Calculated properties

Calculations on a (2 0 1) slab of orthorhombic Pd₅Ga₃ in #55 (PdGa termination above Pd) with r2SCAN yield a tensile surface stress averaged over directions of 2.7 N/m.